First-principles data

| Formula | Symmetry | Case | Functional | Remark | Result | expt. |
|---|---|---|---|---|---|---|
| BeP₂ (beryllium diphosphide) | #15 | migration of the beryllium vacancy, ion charge: 2, path: the easiest | r2SCAN on a learned potential's paths | - | migration barrier Em 2.41 eV | - |
| YAuSnS3 | Cmcm | - | r²SCAN | - | single-crystal elastic constant C44 12.1 GPa; single-crystal elastic constant C55 20.4 GPa; single-crystal elastic constant C66 26.2 GPa | - |
| hcp technetium | #194 | (10-11) slab, outermost layer Tc, subsurface Tc | r²SCAN | - | outward displacement of the outermost Tc atoms relative to the slab centre -0.09 Å | - |
| NiCu₂Al | #216 | - | EAM (force field) | - | lowest optical-branch frequency at the BZ center (negative for an imaginary mode) 168.8 cm⁻¹ | - |
| CdBe₄Te₅ | #119 | - | r2SCAN+rVV10 | without LO-TO splitting | highest Γ-point phonon frequency 518 cm⁻¹ | - |
| Ta₄CN₃ | #35 | - | r²SCAN | - | density of states within about 0.2 eV of the Fermi energy 0.410 states/eV per atom | - |
| CsAu2AsSe4 | I222 | - | r2SCAN+rVV10 | - | nearest-neighbour As–Se distance 2.36 Å; nearest-neighbour Au–Se distance 2.42 Å; nearest-neighbour Cs–Se distance 3.67 Å | - |
| CoSbS | Pbca | - | r²SCAN | - | mean LO phonon frequency ωLO 31 meV | - |
| Ba₂In₂O₅ (barium indium oxide) | #15 | (20-1) slab, outermost layer a half layer of In, subsurface O and, on the other side, outermost layer a half layer of In, subsurface BaO₂ | r²SCAN | - | average surface energy 0.98 J/m²; half the trace of the mean surface stress tensor (tensile positive) 0.8 N/m | - |
| LaPdZnSi₂ | #119 | - | r²SCAN | - | unscreened Drude plasma frequency ħω_p 4.29 eV; minimum principal-axis bare plasma energy ħω_p,min 3.95 eV; first (lowest) plasmon energy 15.10 eV; interband absorption onset energy 0.51 eV; fraction of incident sunlight absorbed by an opaque specimen 47 %; visible light transmittance of a 10 nm film 26 % | - |
| lanthanum stannate pyrochlore | - | - | GW (G₀W₀@r2SCAN) | - | calculated bandgap energy 4.66 eV | optical gap = 3.93 eV (cubic, hydrothermal powder, 13 nm crystallites, from absorption edge, UV-vis diffuse reflectance) |
| MoMnB₃ | #63 | - | r²SCAN | - | average Bader volume of Mo 11.2 Å³; average Bader volume of Mn 9.1 Å³; average Bader volume of B 7.5 Å³ | - |
| CuScHfSe4 | Imma | - | r²SCAN | - | nearest-neighbour Cu–Se distance 2.40 Å; nearest-neighbour Hf–Se distance 2.66 Å; nearest-neighbour Sc–Se distance 2.69 Å | - |
| K₂NbBr₄F₂ | #12 | - | r2SCAN+rVV10 shifted to the HSE06 gap | - | calculated absorption onset relative to the band gap 0.46 eV; absorption threshold for vertical transitions at α = 10 μm⁻¹ 3.13 eV; α_dir(589 nm) 0.00 per μm; ideal solar cell efficiency for a 0.5 μm thick absorber with direct absorption only 1.6 % | - |
| SrCaMgBi₂ | #36 | - | r2SCAN+rVV10 | - | m*_DOS (electrons) 0.42 mₑ; effective conduction band density of states (300 K) 6.7e+18 cm^-3; energy of the next conduction band above the lowest one 1.06 eV; effective mass (holes) 0.21 mₑ; valence-band density-of-states effective mass 0.30 mₑ; valence-band effective DOS at 300 K 4.2e+18 cm^-3 | - |
| Rb₂U₂PuTe₆ | #12 | - | r2SCAN+rVV10 | - | hull distance 26 meV/atom; cohesive energy 4.19 eV/atom; density 6.07 g/cc; formation energy with SOC -1.227 eV/atom | - |
| MnPd₄Au | #12 | - | r²SCAN | - | highest spin moment in any atom-centred sphere 4.27 μ_B | - |
| SrCd₂Ge₂ | #139 | - | r²SCAN | - | distance between nearest germanium atoms 2.53 Å; nearest-neighbour Cd–Ge distance 2.80 Å; nearest-neighbour Sr–Ge distance 3.45 Å | - |
| CsYGeS₃ | #11 | - | r2SCAN+rVV10 | - | hull distance 48 meV/atom; cohesive energy 4.63 eV/atom; density 3.70 g/cc | - |
| Cu₂ZnSnSe₂S₂ | #42 | - | HSE06 with spin-orbit coupling | - | HSE06 direct–fundamental gap difference including SOC 0.00 eV; Eg(HSE06) − Eg(HSE06+SOC) 0.02 eV | - |
| Co₂In₂O₇ | #141 | - | r2SCAN+U | - | single-crystal elastic constant C11 366 GPa; single-crystal elastic constant C12 157 GPa; single-crystal elastic constant C13 140 GPa; single-crystal elastic constant C33 389 GPa; single-crystal elastic constant C44 86.6 GPa; single-crystal elastic constant C66 106 GPa | - |
| MgCrO₃ | #62 | - | r2SCAN with spin–orbit coupling | - | Cr orbital moment for magnetization along the a axis -0.034 μ_B | - |
| RbSrCaO₆I | #146 | under an applied pressure of 2.5 GPa | PBEsol0 | - | atomic volume 15.1 Å³/atom | - |
| Pa₃WN₇ | #20 | - | r²SCAN | - | Pa 6d electron count per atom (filled states) 1.8; centre of gravity of the occupied Pa 6d states with respect to the top of the valence band -3.39 eV; Pa 5f electron count per atom (filled states) 1.6; centre of gravity of the occupied Pa 5f states with respect to the top of the valence band -1.75 eV; W 5d electron count per atom (filled states) 3.3; centre of gravity of the occupied W 5d states with respect to the top of the valence band -4.12 eV | - |